We ran r2SCAN+U on ZnNi₁₂O₆(OH)₁₀F₄ [Cm] and found that its shear modulus is 48 GPa and its Young's modulus is 124 GPa.

We ran r2SCAN+rVV10 on Ca3Pd2Sb4 [C2/m] and found that its width of hyperbolic range is 0.00 eV and its mean interband ε2 from 800 to 2500 nm is 20.

When ilmenite-type CuVO₃ [R3̄] is calculated with AMSET without the carriers' screening of phonons (r2SCAN's bands fitted to HSE06's, with spin-orbit coupling), the share of polar phonons in the pure crystal's scattering of electrons at 900 K is 87 %, the ratio of the best axis's peak power factor with electrons at 900 K by AMSET to the worst axis's at that doping is 2.3, the peak power factor with electrons at 900 K by AMSET along the best axis is 17.2 μW/(cm K²), the conductivity with 10¹⁹ electrons per cm³ at 900 K by AMSET is 3 S/cm and the mobility with 10¹⁹ electrons per cm³ at 900 K by AMSET is 2 cm²/(V s).

We ran DFT (r2SCAN) on BaCuF₄ [Cmc2₁] and found that its net magnetic moment is 0.0 μB per atom.

When Mg4WRh5 [P4/mmm] is calculated with DFT (r2SCAN), the interband ε2 (3 eV) is 12 and the interband ε2 (5 eV) is 7.5.

We ran hybrid DFT (HSE06) on MgCdZnTe₃ [R3m] and found that its lowest optical phonon at the zone centre (negative if imaginary) is 31.03 cm⁻¹.

When t-lithium iron(III) oxide [Pna2₁] (600 K) is calculated with r2SCAN+U, the lattice thermal conductivity is 8.0 W/(m K), the isotopically pure lattice thermal conductivity is 8.0 W/(m K), the lattice thermal conductivity in 100 nm grains is 5.7 W/(m K), the lattice thermal diffusivity is 2.3 mm²/s, the isochoric heat capacity is 3.45 MJ/(m³ K) and the heat capacity weighted anharmonic linewidth percent of frequency is 3.5.

When Zr₂Se [Pnnm] (300 K) is calculated with DFT (r2SCAN) (remark: metallic, and in good metals electrons carry most of the heat; the lattice part leaves out scattering by electrons, so may be too high), the lattice thermal conductivity (a) is 4.2 W/(m K), the lattice thermal conductivity (b) is 4.0 W/(m K) and the lattice thermal conductivity (c) is 9.1 W/(m K).

When SrCuP₂O₇ [P2₁/c] is calculated with hybrid DFT (HSE06), the calculated band gap is 4.4 eV.

When SnTaSbO₆ [C2] is calculated with DFT (PBEsol), the longitudinal speed of sound in a polycrystal is 5.209 km/s, the transverse speed of sound in a polycrystal is 3.033 km/s and the elastic Debye temperature is 427.6 K.

We ran r2SCAN+SOC on holes in NdB3O6 [C2/c] and found that its Seebeck coefficient at 900 K (doping 1e+18 per cm³) is 798 μV/K, its Seebeck coefficient at 900 K (doping 1e+19 per cm³) is 599 μV/K, its Seebeck coefficient at 900 K (doping 1e+20 per cm³) is 401 μV/K and its Seebeck coefficient at 900 K (doping 1e+21 per cm³) is 206 μV/K.

When BaSb₂O₆ (barium antimonate) [P4/mmm] ((001) biaxial strain, ε = +1%) is calculated with DFT (PBEsol), the lowest optical phonon at the zone centre (negative if imaginary) is 104.4 cm⁻¹.